With PBEsol+DMFT, we obtain for Co3GeTe2 in #194 a largest lasting moment of a d shell in the paramagnet of 0.400 μB, a largest instantaneous moment of a d shell of 1.458 μB and a mass enhancement of the quasiparticles of 1.570.
Calculations on V3(PO4)4 in #14 with HSE06 yield a computed band gap of 2.50 eV.